r²SCAN+rVV10 predicts that Ba5O4 (No. 87) has a real part of the dielectric constant at a wavelength of 633 nm of 2.1 and an ε_2 at 633 nm of 0.84.
r2SCAN meta-GGA predicts that Rh5GaSn2 (No. 55) has a real part of the dielectric constant at a wavelength of 633 nm of -5.2 and an ε_2 at 633 nm of 27.
r2SCAN meta-GGA gives PdGe2 (No. 58) a real part of the dielectric constant at a wavelength of 633 nm of 8.4 and an ε_2 at 633 nm of 20.
r2SCAN meta-GGA predicts that Rh4IrPt3 (No. 12) has a real part of the dielectric constant at a wavelength of 633 nm of -31 and an ε_2 at 633 nm of 28.
r2SCAN meta-GGA gives Zr4InGaC2 (P-6m2) a real part of the dielectric constant at a wavelength of 633 nm of 3.5 and an ε_2 at 633 nm of 17.
r2SCAN meta-GGA gives Rh2ZrSn (No. 139) a real part of the dielectric constant at a wavelength of 633 nm of 18 and an ε_2 at 633 nm of 20.
r2SCAN meta-GGA gives V3W3Sn2 (No. 155) a real part of the dielectric constant at a wavelength of 633 nm of 2.3 and an ε_2 at 633 nm of 33.
r2SCAN meta-GGA predicts that TiPtCuAu (I-4m2) has a real part of the dielectric constant at a wavelength of 633 nm of 11 and an ε_2 at 633 nm of 28.
r²SCAN+U gives Ba2NiTaO6 (No. 225) a real part of the dielectric constant at a wavelength of 633 nm of 1.2 and an ε_2 at 633 nm of 0.35.
r2SCAN meta-GGA predicts that Ca6SbO8 (No. 225) has a real part of the dielectric constant at a wavelength of 633 nm of 4.0 and an ε_2 at 633 nm of 0.28.
r2SCAN meta-GGA predicts that CeZnGeO (No. 129) has a real part of the dielectric constant at a wavelength of 633 nm of -4.3 and an ε_2 at 633 nm of 14.
r2SCAN meta-GGA predicts that CaGeSi (R-3m) has a real part of the dielectric constant at a wavelength of 633 nm of 19 and an ε_2 at 633 nm of 8.9.